formula	symmetry	case	measured	functional	remark	result
RaRhF6	R-3m	-	-	r²SCAN	-	band gap pressure coefficient -11.6 meV/GPa; computed slope of Eg versus the natural logarithm of volume 0.61 eV; computed hydrostatic deformation potential of the lowest direct gap (dE/d ln V) 0.61 eV; volume scaling exponent of the magnetic moment 0.05; bulk modulus (K) 52.8 GPa
ordered Cs0.5Rb0.5Au	#166	-	-	r²SCAN	-	atomic volume 45 Å³/atom
YbZn11	#141	-	-	r²SCAN	-	absorption cross section per unit volume of a small sphere in water from 400 to 700 nm 7.4 μm²/μm³; absorption cross section per unit volume of a small sphere in water from 700 to 1350 nm 2.7 μm²/μm³
PSr	#189	-	-	r2SCAN+SOC	The undoped crystal's own electrons and holes change the coefficient by 10 μV/K or more up to 10¹⁹ per cm³ at 900 K, and the second set's often at heavier doping and lower temperature too. Those values hang on the gap, and on giving electrons and holes the same relaxation time. r2SCAN usually makes a gap too narrow. HSE06 gives these bands a gap of 1.12 eV	undoped electrical conductivity over relaxation time at 600 K 0.0040 ×10¹⁸ per Ω m s; undoped electrical conductivity over relaxation time at 900 K 0.084 ×10¹⁸ per Ω m s
Br6NpRbV	#163	-	-	r2SCAN+U+rVV10 shifted to the HSE06 gap	-	energy at which direct absorption first reaches 1 per micrometre 4.37 eV; computed offset of the absorption onset above the band gap 0.63 eV; energy at which direct absorption first reaches 10 per micrometre 4.98 eV; direct optical absorption coefficient α at λ = 589 nm 0.00 per μm; maximum theoretical PV efficiency for a 0.5-micrometer-thick absorber (direct absorption only) 0.1 %
Se4SnZr	#10	atomically thin sheet, layer number N = 1	-	r2SCAN+D3(BJ)	-	cleavage energy Ecl 0.3 J/m²
Cu2La2O5	#2	-	-	r²SCAN	-	elastic constant C44 56.8 GPa; elastic constant C55 62.7 GPa; elastic constant C66 54.9 GPa; elastic constant C14 0.9 GPa; elastic constant C15 10.6 GPa; elastic constant C16 -2.2 GPa
C2GaMn6Sn	#123	-	-	r²SCAN	-	total spin magnetic moment with spin-orbit coupling 0.08 μB per formula unit
Cl3NNp2	#12	-	-	r²SCAN	-	distance between the nearest neptunium and nitrogen atoms 2.28 angstrom; distance between the nearest neptunium and chlorine atoms 2.83 angstrom
beta-MgMoO4	C2/m	-	formation enthalpy = -329.9 kcal/mol (298 K)	r²SCAN	-	formation energy from the elements -2.5 eV atom⁻¹
GeIrTe	#4	-	-	r²SCAN	-	formation energy from the elements -0.4 eV atom⁻¹
Cd3ZnS4	P-43m	S vacancy, in the growth that favours it most	-	r2SCAN with HSE06 band edges	-	defect formation energy E^f for a mid-gap Fermi level 1.11 eV
C3Mg2N6Zn	#12	P = 16 GPa	-	AM05	-	orientationally averaged electronic relative permittivity εr,∞ 4.055; zero-frequency electronic refractive index (directional average) 2.014
CaF2-type Al2Pt	-	W dopant on a Pt site (WPt), 1 of 8 replaced	-	SCAN	doubtful: it includes the strain energy of another functional's geometry	substitution energy 6.0 eV
C14H26N4	P-1	-	-	r2SCAN+rVV10	-	ratio of bulk modulus to shear modulus 2.20; compressional wave velocity 3.87 km/s; transverse wave speed cT 2.06 km/s; Debye-averaged speed of sound 2.30 km/s; θD 347 K; minimal lattice thermal conductivity (k_min) 1.1 W/m-K
GeInO3	#162	-	-	HSE06	-	κph at 300 K along the most thermally conductive direction, from the BTE at the HSE06 level 25.18 W/m-K
CrO2Po	#166	-	-	r2SCAN+U	-	Cr atomic magnetic moment μ(Cr) 2.59 Bohr magnetons
Au2Pd2Sn4Sr3	#71	-	-	r²SCAN	-	average QTAIM charge of Sr 1.45 e; average QTAIM charge of Pd -0.80 e; average QTAIM charge of Au -1.15 e; average QTAIM charge of Sn -0.12 e
F-43m BeTe(110) on P-4m2 AlInP2(112) [zincblende (110)]	-	-	-	r2SCAN+rVV10 with HSE06 band edges	not checked against measurements	ΔEv (film relative to the substrate) 0.42 eV; ΔEc (film relative to the substrate) 0.61 eV
InMgRh2	#225	-	-	r²SCAN	-	average QTAIM charge of Mg 1.60 e; average QTAIM charge of Rh -1.06 e; average QTAIM charge of In 0.51 e
CdMg2O4Zn	#121	+2.4% (001) biaxial strain	-	AM05	-	atomic volume 13 Å³/atom
F8InZn2	#2	-	-	r2SCAN+rVV10	-	computed bandgap in the monolayer limit 0.19 eV; computed minimum spin-conserving direct band gap of the monolayer 0.28 eV
MS2-BLi	#194	-	-	r2SCAN+rVV10	-	net spin moment 0.0 μB/atom
Bi5Sb3	#8	-	-	r2SCAN+rVV10	-	computed Eg^SOC 0.00 eV